With PET-OMat-S (machine-learned potential), we obtain for L12 LuPt3 [Pm-3m] a volume of the conventional unit cell of 67.51 Å³ and a number of formula units Z of 1.
With GGA-PBE, we obtain for CsHoCoSe3 [Cmcm] a volume of the conventional unit cell of 725.5 Å³ and a number of formula units Z of 4.
With rVV10, we obtain for C2H12N12O4 [C2/c] a volume of the conventional unit cell (120 atoms) of 1095 Å³ and a volume per atom of 9.124 Å³.
Calculations on NbGaSi [I41/amd] with r2SCAN+D4 yield a volume of the conventional unit cell of 366.2 Å³ and a number of formula units Z of 8.
With PET-OMAD-S (machine-learned potential), we obtain for InGaS2 [Pmn21] a volume of the conventional unit cell (8 atoms) of 171.6 Å³ and a volume per atom of 21.46 Å³.
Calculations on InGaSeTe [R3m] with PBE+D4 yield a volume of the conventional unit cell (hexagonal axes, 12 atoms) of 353.0 Å³.
With GGA-PBEsol, we obtain for rock-salt TiN [Fm-3m] a volume of the conventional unit cell of 74.34 Å³ and a number of formula units Z of 4.
With GFN1-xTB (tight binding), we obtain for zinc-blende AgBr a volume of the conventional unit cell (8 atoms) of 253.0 Å³ and a volume per atom of 31.63 Å³.
With GGA-PBEsol, we obtain for rock-salt NaBr [Fm-3m] a volume of the conventional unit cell (Z = 4) of 207.7 Å³.
Calculations on Hf2Zr2NbN5 [R3m] with SevenNet-0 (machine-learned potential) yield a volume of the conventional unit cell (hexagonal axes, 30 atoms) of 354.6 Å³ and a volume per atom of 11.82 Å³.
With r²SCAN, we obtain for Ca2Pd2AgIn5 [P4/mbm] a volume of the conventional unit cell (20 atoms) of 447.8 Å³.
With GGA-PBE, we obtain for C15 ZrMn2 [Fd-3m] a volume of the conventional unit cell of 345.8 Å³ and a number of formula units Z of 8.
Calculations on ScMg2Au3 [P4/mmm] with r²SCAN yield a volume of the conventional unit cell of 108.8 Å³ and a number of formula units Z of 1.
Calculations on K2CoO3 [C2/m] with r²SCAN yield a volume of the conventional unit cell of 422.2 Å³ and a number of atoms in the cell of 24.
Calculations on chalcopyrite CuBSe2 [I-42d] with r²SCAN yield a volume of the conventional unit cell of 270.2 Å³ and a number of formula units Z of 4.
Calculations on Na2ScInO4 [R-3m] with r2SCAN+rVV10 yield a volume of the conventional unit cell (hexagonal axes, Z = 3) of 284.9 Å³ and a volume per atom of 11.87 Å³.
Calculations on Rb2CuAgZn2Se4 [C2/m] with HSE yield a volume of the conventional unit cell (Z = 2) of 555.9 Å³.
Calculations on MgBr2 [P-3m1] with r2SCAN+rVV10 yield a volume of the conventional unit cell (Z = 1) of 79.47 Å³.
With DFT-LDA, we obtain for Al2AsSb [R3m] a volume of the conventional unit cell (hexagonal axes) of 308.0 Å³ and a number of formula units Z of 3.
Calculations on KYSe2 [R3m] with r²SCAN yield a volume of the conventional unit cell (hexagonal axes) of 352.0 Å³ and a number of atoms in the cell of 12.
Calculations on MgAl2O4 [R3m] with GGA-PBEsol yield a volume of the conventional unit cell (hexagonal axes, 42 atoms) of 397.0 Å³.
With r²SCAN, we obtain for CaLa4N4 [I4/m] a volume of the conventional unit cell of 366.1 Å³, a number of atoms in the cell of 18 and a volume per atom of 20.34 Å³.
Calculations on Nb6C [P-31m] with MACE-MPA-0 (machine-learned potential) yield a volume of the conventional unit cell (Z = 1) of 119.1 Å³.
With MACE-MPA-0 (machine-learned potential), we obtain for Na2TaNbO6 [R-3] a volume of the conventional unit cell (hexagonal axes) of 369.3 Å³ and a number of atoms in the cell of 30.